Compound  Symmetry  System  Method  Result
FeIrBr6  P-31c  -  r²SCAN+U+rVV10  mean Bader charge (Fe) 1.45 e; mean Bader charge (Ir) 0.70 e; mean Bader charge (Br) -0.36 e
NbSn2(001) slab  Fddd, No. 70  a half-occupied layer of Sn termination above Sn  DFT (r2SCAN)  surface energy 1.1 J/m2